Q: What does HSE06 give for the (11-20) face of Tb(HCO2)3 (R3m, rhombohedral) (terminated by O over H, C and O, from the bulk band edges) (remark: 4f levels left out)?
A: The surface ionization energy is 7.5 eV.